Simulation summary

Task: estimate the r2SCAN+rVV10 result for a-Hf0.5Lu0.28La0.22Ox (remark: a learned potential made the glass).
Answer: harmonic heat capacity (100 K) 0.128 J/(g K), harmonic heat capacity (150 K) 0.183 J/(g K), harmonic heat capacity (200 K) 0.225 J/(g K), harmonic heat capacity (250 K) 0.255 J/(g K), harmonic heat capacity (300 K) 0.276 J/(g K) and harmonic heat capacity (400 K) 0.303 J/(g K)

Task: estimate the r2SCAN result for amorphous Co59B30Zr11 (remark: a learned potential made the glass).
Answer: harmonic heat capacity (500 K) 0.482 J/(g K) and harmonic heat capacity (600 K) 0.493 J/(g K)

Q: What does r2SCAN+rVV10 give for a-Al0.56Zr0.39Ti0.05Ox (remark: a learned potential made the glass)?
A: The harmonic heat capacity (100 K) is 0.194 J/(g K), the harmonic heat capacity (150 K) is 0.323 J/(g K), the harmonic heat capacity (200 K) is 0.433 J/(g K), the harmonic heat capacity (250 K) is 0.520 J/(g K), the harmonic heat capacity (300 K) is 0.586 J/(g K) and the harmonic heat capacity (400 K) is 0.673 J/(g K).

Task: estimate the r2SCAN+rVV10 result for a-Si-Al-O-N (cation ratio Si:Al = 62:38, N/(N+O) = 0.15) (remark: a learned potential made the glass; the cells have voids).
Answer: harmonic heat capacity (100 K) 0.236 J/(g K), harmonic heat capacity (150 K) 0.396 J/(g K), harmonic heat capacity (200 K) 0.534 J/(g K), harmonic heat capacity (250 K) 0.650 J/(g K), harmonic heat capacity (300 K) 0.747 J/(g K) and harmonic heat capacity (400 K) 0.890 J/(g K)

Q: What does r2SCAN give for amorphous Fe61P23Ti9B7 (remark: a learned potential made the glass)?
A: The harmonic heat capacity (100 K) is 0.255 J/(g K), the harmonic heat capacity (150 K) is 0.356 J/(g K), the harmonic heat capacity (200 K) is 0.416 J/(g K), the harmonic heat capacity (250 K) is 0.452 J/(g K), the harmonic heat capacity (300 K) is 0.475 J/(g K) and the harmonic heat capacity (400 K) is 0.501 J/(g K).

Task: estimate the r2SCAN+rVV10 result for amorphous Hf-doped ZrO2 (10 cation % Hf) (remark: a learned potential made the glass).
Answer: harmonic heat capacity (500 K) 0.508 J/(g K) and harmonic heat capacity (600 K) 0.524 J/(g K)

Task: estimate the r2SCAN+rVV10 result for amorphous silicon-boron (43 at.% Si and 57 at.% B, 2.421 g/cc) (remark: a learned potential made the glass).
Answer: harmonic heat capacity (100 K) 0.254 J/(g K), harmonic heat capacity (150 K) 0.455 J/(g K), harmonic heat capacity (200 K) 0.630 J/(g K), harmonic heat capacity (250 K) 0.774 J/(g K), harmonic heat capacity (300 K) 0.887 J/(g K) and harmonic heat capacity (400 K) 1.04 J/(g K)

Q: What does r2SCAN+rVV10 give for amorphous Bi46Al40Te14 oxide (remark: a learned potential made the glass)?
A: The harmonic heat capacity (100 K) is 0.152 J/(g K), the harmonic heat capacity (150 K) is 0.212 J/(g K), the harmonic heat capacity (200 K) is 0.260 J/(g K), the harmonic heat capacity (250 K) is 0.296 J/(g K), the harmonic heat capacity (300 K) is 0.323 J/(g K) and the harmonic heat capacity (400 K) is 0.359 J/(g K).

Task: estimate the r2SCAN+rVV10 result for a-La0.63Zr0.16Hf0.12Ti0.09Ox (remark: a learned potential made the glass).
Answer: harmonic heat capacity (100 K) 0.168 J/(g K), harmonic heat capacity (150 K) 0.241 J/(g K), harmonic heat capacity (200 K) 0.293 J/(g K), harmonic heat capacity (250 K) 0.329 J/(g K), harmonic heat capacity (300 K) 0.353 J/(g K) and harmonic heat capacity (400 K) 0.383 J/(g K)

Q: What does r2SCAN+rVV10 give for a-As–Se–S (7 at.% As, 60 at.% Se and 33 at.% S) (remark: a learned potential made the glass)?
A: The harmonic heat capacity (500 K) is 0.384 J/(g K) and the harmonic heat capacity (600 K) is 0.387 J/(g K).

Task: estimate the r2SCAN result for amorphous Fe–B–C alloy (67 at.% Fe, 28 at.% B and 5 at.% C) (remark: a learned potential made the glass).
Answer: harmonic heat capacity (500 K) 0.559 J/(g K) and harmonic heat capacity (600 K) 0.573 J/(g K)

Task: estimate the r2SCAN+rVV10 result for a-B–C–N (20 at.% B, 63 at.% C and 17 at.% N, 2.877 g/cc) (remark: a learned potential made the glass).
Answer: harmonic heat capacity (500 K) 1.28 J/(g K) and harmonic heat capacity (600 K) 1.45 J/(g K)

Task: estimate the r2SCAN+rVV10 result for a-Hf0.31Zr0.24Mg0.23Al0.22Ox (remark: a learned potential made the glass).
Answer: harmonic heat capacity (100 K) 0.156 J/(g K), harmonic heat capacity (150 K) 0.247 J/(g K), harmonic heat capacity (200 K) 0.322 J/(g K), harmonic heat capacity (250 K) 0.378 J/(g K), harmonic heat capacity (300 K) 0.420 J/(g K) and harmonic heat capacity (400 K) 0.474 J/(g K)

Task: estimate the r2SCAN+rVV10 result for a-Ti0.48Ta0.25Hf0.07Te0.2Ox (remark: a learned potential made the glass).
Answer: harmonic heat capacity (500 K) 0.491 J/(g K) and harmonic heat capacity (600 K) 0.509 J/(g K)

Task: estimate the r2SCAN+rVV10 result for amorphous Ge34As10Se30Te26 (remark: a learned potential made the glass).
Answer: harmonic heat capacity (100 K) 0.202 J/(g K), harmonic heat capacity (150 K) 0.237 J/(g K), harmonic heat capacity (200 K) 0.254 J/(g K), harmonic heat capacity (250 K) 0.262 J/(g K), harmonic heat capacity (300 K) 0.268 J/(g K) and harmonic heat capacity (400 K) 0.273 J/(g K)

Q: What does r2SCAN+rVV10 give for a-Ta0.48Al0.27Hf0.25Ox (remark: a learned potential made the glass)?
A: The harmonic heat capacity (100 K) is 0.130 J/(g K), the harmonic heat capacity (150 K) is 0.196 J/(g K), the harmonic heat capacity (200 K) is 0.250 J/(g K), the harmonic heat capacity (250 K) is 0.291 J/(g K), the harmonic heat capacity (300 K) is 0.323 J/(g K) and the harmonic heat capacity (400 K) is 0.366 J/(g K).